Q: What does r2SCAN meta-GGA give for molybdenum iridium boride (Mo₂Ir₃B₅) (Imm2, orthorhombic)?
A: The elastic constant (C44) is 200 GPa, the elastic constant (C55) is 159 GPa and the elastic constant (C66) is 186 GPa.

Q: What does r2SCAN+U+rVV10 give for Rb3NaTi2Cl9 (Cm)?
A: The calculated least direct gap is 0.36 eV.

Q: What does MACE-MPA-0 (machine-learned potential) give for tantalum germanide (TaGe₂) (I4/mmm, tetragonal)?
A: The energy of formation is -0.2 eV per atom.

Q: What does r2SCAN meta-GGA give for Rb2RhBr2F4 (I4/mmm)?
A: The electron mass (in the ab plane) is 38 m_e.